Computed values

| crystal | symmetry | system | theory | result |
|---|---|---|---|---|
| LiCaYBr₆ | P-31c, trigonal | Br self-interstitial (Brᵢ), in the growth that favours it most | r²SCAN+rVV10 with HSE06 band edges | defect formation energy at mid-gap 1.35 eV |
| RbH₄Cl | Pmmn, orthorhombic | - | r²SCAN shifted to the HSE06 gap | photon energy hν at the 1 per micron onset of direct absorption 6.60 eV; calculated offset of the absorption onset above the band gap 0.05 eV; photon energy hν at the 10 per micron onset of direct absorption 6.83 eV; direct absorption coefficient at 589 nm 0.00 per μm; photovoltaic efficiency limit of a 0.5 μm film from direct optical transitions 0.0 % |